Computed values

crystal & space group & method & electronic specific heat coefficient Cel/T [mJ/(mol K²)] \\
\hline
YCo2Ge & Cmcm & PBEsol+DMFT & 9.896 \\
K2HfRuO6 & Fm-3m & PBEsol+DMFT & 33.60 \\